MoNbN₂ (space group #166) by PET-OMAD-S (machine-learned potential) (remark: doubtful: it relaxed to a cell whose proportions differ from the given one's by over 8%) -> volume of the conventional unit cell (hexagonal axes, 12 atoms) 121.9 Å³
Sc₂YAlO₆ (space group #146) by MACE-MPA-0+D3(BJ) (machine-learned potential) -> volume of the conventional unit cell (hexagonal axes) 347.6 Å³, number of formula units Z 3